{"formula": "BaBe2Si2O7", "sg": "Pmn21", "case": "Ba vacancy", "xc": "HSE06", "remark": "further charges may be stable", "(1+/1-) level relative to the valence band maximum [eV]": 0.91, "(1+/1-) level's depth below the conduction band minimum [eV]": 6.72, "(1-/2-) level relative to the valence band maximum [eV]": 1.27, "(1-/2-) level's depth below the conduction band minimum [eV]": 6.36}
{"formula": "Bi1 La1 O4", "sg": "C2/c", "case": "magnesium-for-lanthanum substitution", "xc": "r²SCAN with HSE06 band edges", "remark": "further charges may be stable", "(3+/2+) level relative to the valence band maximum [eV]": 1.02, "(3+/2+) level's depth below the conduction band minimum [eV]": 1.43, "(2+/1-) level relative to the valence band maximum [eV]": 1.20, "(2+/1-) level's depth below the conduction band minimum [eV]": 1.26}